Simulation summary

compound & symmetry & functional & interband ε2 (3 eV) & interband ε2 (5 eV) \\
\hline
BaLaAl$_2$Ge$_2$ & P-3m1 & r²SCAN & 14 & 8.2 \\